DFT results

formula & space group & case & theory & result \\
\hline
IrBiSb & P2$_{1}$/c & - & r²SCAN+rVV10 & V/N 23.4 A^3/atom \\
Hg$_{3}$Zn$_{2}$Se$_{5}$ & Cm & uniaxial [100] strain of +2% & r2SCAN meta-GGA & V/N 26.8 A^3/atom \\
YInSe$_{3}$ & Cmc2$_{1}$ & - & r²SCAN+rVV10 & interlayer sliding barrier 3.14 meV/Å^2 \\
Ta$_{4}$Nb$_{3}$ & P6/mmm & - & MACE-MPA-0 (machine-learned potential) & lowest optical phonon frequency at Γ (imaginary shown as negative) 43.52 cm-1 \\